DFT results

| Formula | Space group | Functional | Theoretical band gap [eV] |
|---|---|---|---|
| trigonal AuCu4In | P3m1, No. 156 | HSE | 0.0 |